Computed values

glassy Hf–Ti–O (24.7 at.% Hf, 8.7 at.% Ti and 66.7 at.% O) was studied in r²SCAN+rVV10 (remark: a learned potential made the glass), where its harmonic heat capacity at 100 K equals 0.128 J/g·K, its harmonic heat capacity at 150 K equals 0.195 J/g·K, its harmonic heat capacity at 200 K equals 0.248 J/g·K, its harmonic heat capacity at 250 K equals 0.288 J/g·K, its harmonic heat capacity at 300 K equals 0.317 J/g·K and its harmonic heat capacity at 400 K equals 0.355 J/g·K.
Li5NBr2 (No. 71) was studied in r²SCAN, where its average electron effective mass equals 0.39 m₀.
Ba2HfNbN4 (No. 99) was studied in r²SCAN, where its unscreened plasma energy of the conduction electrons equals 2.71 eV, its unscreened plasma energy (minimum over polarisation directions) equals 2.28 eV, its lowest bulk plasmon energy equals 12.11 eV, its fraction of incident sunlight absorbed by an opaque specimen equals 73 %, its luminous transmittance T_lum for a 10 nm thin film equals 85 % and its hyperbolic bandwidth equals 0.00 eV.
Within r²SCAN, La3SnO (Pm-3m) is found to have a λe-ph of 0.77, a share of the total EPC constant due to the three lowest-frequency phonon branches of 28 %, a superconducting critical temperature Tc of 4.2 K, a superconducting Tc from anisotropic theory of 4.3 K, a McMillan Tc of 4.5 K and an Allen–Dynes Tc of 4.7 K.
Within r²SCAN, a (100) thin film of LaTi2Ga4 (thickness: approx. 14 Å, indexing: ordered cell) is found to have an average DOS within approximately ±0.2 eV of the Fermi level of 0.935 states/eV per atom.
Within r²SCAN+rVV10, C6H3KN2O4 (No. 9) is found to have a calculated smallest direct gap of 2.72 eV.
Ca3RuC4 (C2/m) was studied in r²SCAN, where its ρ × λ (worst axis) equals 363 ×10⁻¹⁶ Ω m².
Si on B's site in Sr6CaHf(BO3)6 (R-3) was studied in HSE, where its (+/-) CTL above the VBM equals 4.80 eV and its (+/-) CTL below the CBM equals 1.67 eV.
A (111)-oriented surface of Cs3U2O6(PO4) (No. 15) (top layer Cs0.5O (out of CsO), then Cs, from the bulk band edges) was studied in r²SCAN, where its surface EA equals 2.73 eV.
Within r²SCAN with HSE06 band edges, Tb at the Sc position in ScGeSbO6 (No. 102) (growth conditions giving the lowest defect formation energy) is found to have an energy of defect formation with the Fermi level at the gap centre of 1.34 eV.
A (105)-oriented surface of Cu2MgSiSe4 (No. 121) (top layer Cu, then Se and Mg, from the bulk band edges) was studied in r²SCAN, where its valence band maximum below the vacuum level equals 5.04 eV.
NiPdCuAl (No. 119) was studied in r²SCAN, where its density of states at the Fermi level equals 0.26 per eV per atom.